Calculated properties

EuAg<sub>2</sub>Si<sub>2</sub> (#139), +1.6% isotropic strain within the (110) plane by GGA-PBEsol → lattice strain perpendicular to the (110) planes -1.280 %
SmPt₂Zn₂ (P4/mmm, tetragonal), (110) in-plane biaxial strain of +0.8% by GGA-PBEsol → lattice strain perpendicular to the (110) planes -1.039 %